Simulation summary

compound & space group & theory & result \\
\hline
La4RuIr & C2/c & r2SCAN & imaginary part of the interband dielectric function at 0.5 eV 55; imaginary part of the interband dielectric function at 0.75 eV 45; imaginary part of the interband dielectric function at 1 eV 30; imaginary part of the interband dielectric function at 1.25 eV 26; imaginary part of the interband dielectric function at 1.5 eV 22; imaginary part of the interband dielectric function at 2 eV 15 \\
Ba2AuZn3Ge4 & P-4m2 & r2SCAN & imaginary part of the interband dielectric function at 3 eV 15; imaginary part of the interband dielectric function at 5 eV 7.0 \\
WAlGe & F222 & r2SCAN & imaginary part of the interband dielectric function at 3 eV 15; imaginary part of the interband dielectric function at 5 eV 19 \\
Nd$_{3}$Sb$_{5}$Ti & P6$_{3}$/mcm & r2SCAN+rVV10 & imaginary part of the interband dielectric function at 0.5 eV 25; imaginary part of the interband dielectric function at 0.75 eV 29; imaginary part of the interband dielectric function at 1 eV 21; imaginary part of the interband dielectric function at 1.25 eV 18; imaginary part of the interband dielectric function at 1.5 eV 24; imaginary part of the interband dielectric function at 2 eV 22 \\
InLa$_{12}$Si$_{6}$ & Im$\bar{3}$ & r2SCAN & imaginary part of the interband dielectric function at 0.5 eV 37; imaginary part of the interband dielectric function at 0.75 eV 43; imaginary part of the interband dielectric function at 1 eV 36; imaginary part of the interband dielectric function at 1.25 eV 31; imaginary part of the interband dielectric function at 1.5 eV 28; imaginary part of the interband dielectric function at 2 eV 22 \\
MgRhGa4 & Pmma & r2SCAN & imaginary part of the interband dielectric function at 0.5 eV 33; imaginary part of the interband dielectric function at 0.75 eV 32; imaginary part of the interband dielectric function at 1 eV 21; imaginary part of the interband dielectric function at 1.25 eV 31; imaginary part of the interband dielectric function at 1.5 eV 35; imaginary part of the interband dielectric function at 2 eV 36 \\
Ga$_{4}$MgNi$_{5}$ & P4/mmm & r2SCAN & imaginary part of the interband dielectric function at 3 eV 7.2; imaginary part of the interband dielectric function at 5 eV 9.1 \\
Au$_{8}$Mg$_{2}$Sn & Immm & r2SCAN & imaginary part of the interband dielectric function at 3 eV 7.2; imaginary part of the interband dielectric function at 5 eV 4.5 \\
BiCeO$_{2}$Y & I4mm & r2SCAN & imaginary part of the interband dielectric function at 3 eV 4.5; imaginary part of the interband dielectric function at 5 eV 7.7 \\
Hf6BSb2 & P-62m & r2SCAN & imaginary part of the interband dielectric function at 3 eV 11; imaginary part of the interband dielectric function at 5 eV 8.3 \\
In$_{4}$MgNi$_{2}$Sr & Amm2 & r2SCAN & imaginary part of the interband dielectric function at 0.5 eV 55; imaginary part of the interband dielectric function at 0.75 eV 50; imaginary part of the interband dielectric function at 1 eV 34; imaginary part of the interband dielectric function at 1.25 eV 28; imaginary part of the interband dielectric function at 1.5 eV 22; imaginary part of the interband dielectric function at 2 eV 21 \\
Ba$_{2}$Bi$_{2}$SSc$_{2}$ & I4/mmm & r2SCAN+rVV10 & imaginary part of the interband dielectric function at 3 eV 9.9; imaginary part of the interband dielectric function at 5 eV 6.5 \\
I$_{6}$KSn$_{2}$ & C2/m & r2SCAN+rVV10 & imaginary part of the interband dielectric function at 3 eV 1.1; imaginary part of the interband dielectric function at 5 eV 5.2 \\
Co$_{3}$Ti$_{4}$V & Pmmm & r2SCAN & imaginary part of the interband dielectric function at 0.5 eV 58; imaginary part of the interband dielectric function at 0.75 eV 33; imaginary part of the interband dielectric function at 1 eV 23; imaginary part of the interband dielectric function at 1.25 eV 22; imaginary part of the interband dielectric function at 1.5 eV 23; imaginary part of the interband dielectric function at 2 eV 23 \\
Zr10RhSb5 & I422 & r2SCAN & imaginary part of the interband dielectric function at 3 eV 11; imaginary part of the interband dielectric function at 5 eV 10 \\
ZrGa2Al & P4/mmm & r2SCAN & imaginary part of the interband dielectric function at 0.5 eV 43; imaginary part of the interband dielectric function at 0.75 eV 32; imaginary part of the interband dielectric function at 1 eV 27; imaginary part of the interband dielectric function at 1.25 eV 25; imaginary part of the interband dielectric function at 1.5 eV 19; imaginary part of the interband dielectric function at 2 eV 14 \\
Ir$_{3}$Zn & Imm2 & r2SCAN & imaginary part of the interband dielectric function at 0.5 eV 61; imaginary part of the interband dielectric function at 0.75 eV 60; imaginary part of the interband dielectric function at 1 eV 53; imaginary part of the interband dielectric function at 1.25 eV 50; imaginary part of the interband dielectric function at 1.5 eV 48; imaginary part of the interband dielectric function at 2 eV 32 \\
Li3NdBi2 & P-3m1 & r2SCAN & imaginary part of the interband dielectric function at 3 eV 14; imaginary part of the interband dielectric function at 5 eV 9.4 \\
Sc2Pt3Cu4 & C2/m & r2SCAN & imaginary part of the interband dielectric function at 3 eV 18; imaginary part of the interband dielectric function at 5 eV 9.3 \\
Mg$_{2}$Zn$_{15}$Zr$_{2}$ & R$\bar{3}$m & r2SCAN & imaginary part of the interband dielectric function at 3 eV 26; imaginary part of the interband dielectric function at 5 eV 6.4 \\
Pd$_{2}$Pt$_{2}$Ru & R$\bar{3}$m & r2SCAN & imaginary part of the interband dielectric function at 3 eV 13; imaginary part of the interband dielectric function at 5 eV 5.0 \\
Mg4AuIn3 & P4/mmm & r2SCAN & imaginary part of the interband dielectric function at 3 eV 8.2; imaginary part of the interband dielectric function at 5 eV 2.4 \\
InMgPt$_{6}$ & P4/mmm & r2SCAN & imaginary part of the interband dielectric function at 0.5 eV 49; imaginary part of the interband dielectric function at 0.75 eV 36; imaginary part of the interband dielectric function at 1 eV 32; imaginary part of the interband dielectric function at 1.25 eV 30; imaginary part of the interband dielectric function at 1.5 eV 32; imaginary part of the interband dielectric function at 2 eV 33 \\
Ba5Au2Zn5 & C2/m & r2SCAN & imaginary part of the interband dielectric function at 3 eV 4.1; imaginary part of the interband dielectric function at 5 eV 3.3 \\